At the SevenNet-0 (machine-learned potential) level, HgCd (R-3m) shows a volume of the unit cell (hexagonal axes) of 150.5 Å³ and a number of atoms in the cell of 6.
According to r²SCANh, Pb₃O₄ (red lead) (P4₂/mbc) has a volume of the unit cell (Z = 4) of 521.1 Å³.
At the r2SCAN meta-GGA level, Cs1 S1 Se1 Y1 (R3m) shows a volume of the unit cell (hexagonal axes, 12 atoms) of 371.1 Å³ and a volume per atom of 30.93 Å³.
At the r2SCAN meta-GGA level, H6 Os1 Zn2 (P2₁/c) shows a volume of the unit cell of 156.4 Å³, a number of atoms in the cell of 18 and a volume per atom of 8.690 Å³.
According to HSE03, Al1 C1 Zr2 (R3m) has a volume of the unit cell (hexagonal axes) of 207.1 Å³ and a number of atoms in the cell of 12.
At the BLYP level, Al1 Hg1 Ir1 Ti1 (F4̄3m) shows a volume of the unit cell (16 atoms) of 275.8 Å³.
At the SevenNet-l3i5+D3(BJ) (machine-learned potential) level, Ar (Pm-3n) shows a volume of the unit cell of 288.3 Å³ and a number of atoms in the cell of 8.
At the r2SCAN meta-GGA level, AgO2 (P42/mmc) shows a volume of the unit cell of 93.78 Å³ and a number of formula units Z of 2.
According to r2SCAN meta-GGA, As2 B1 Ga2 Sb1 (P3m1) has a volume of the unit cell (12 atoms) of 257.0 Å³ and a volume per atom of 21.42 Å³.
At the DFT (PBEsol) level, Mg2LuWO6 (C2/m) shows a volume of the unit cell (Z = 2) of 232.1 Å³.
At the r2SCAN meta-GGA level, Bi1 Ce1 Pd6 (I4mm) shows a volume of the unit cell (16 atoms) of 281.0 Å³.
At the HSE06 hybrid DFT level, Cl3 F1 P1 Rb1 (P1) shows a volume of the unit cell of 192.3 Å³ and a number of atoms in the cell of 6.
According to Stillinger-Weber (force field), Cd4 S3 Se1 (P4̄3m) has a volume of the unit cell of 204.2 Å³ and a number of formula units Z of 1.
According to r²SCAN+rVV10, Rb2CuSbCl6 (Fm-3m) has a volume of the unit cell (Z = 4) of 1066 Å³.
At the r2SCAN meta-GGA level, In4 S1 Se5 (C2/m) shows a volume of the unit cell of 514.1 Å³, a number of formula units Z of 2 and a volume per atom of 25.71 Å³.
At the rev-vdW-DF2 level, S1 Se2 (C2) shows a volume of the unit cell (Z = 2) of 146.9 Å³.
At the DFT (PBE) level, Hg2PCl (R3m) shows a volume of the unit cell (hexagonal axes) of 362.6 Å³ and a number of formula units Z of 3.
At the r²SCAN+D3(BJ) level, Ga3 In1 Te10 (Cm) shows a volume of the unit cell of 929.8 Å³, a number of formula units Z of 2 and a volume per atom of 33.21 Å³.
According to r²SCAN+rVV10, trigonal potassium hexafluorogermanate has a volume of the unit cell of 121.9 Å³ and a number of formula units Z of 1.
According to EAM (force field), Ag10 Au1 Pt1 (Fmmm) has a volume of the unit cell (48 atoms) of 798.7 Å³.
At the DFT (PBEsol) level, cubic Laves phase lanthanum dialuminide shows a volume of the unit cell of 523.7 Å³, a number of atoms in the cell of 24 and a volume per atom of 21.82 Å³.
At the r2SCAN meta-GGA level, ZrS3 (P21/m) shows a volume of the unit cell (Z = 2) of 173.5 Å³.
According to DFT (PBE), ordered Cs₀.₅Na₀.₅Cd₄As₃ (Pmmm) has a volume of the unit cell of 441.9 Å³ and a number of atoms in the cell of 16.
According to GFN1-xTB (tight binding), Al1 As3 Ga3 Sb1 (R3m) has a volume of the unit cell (hexagonal axes) of 590.2 Å³ and a number of formula units Z of 3.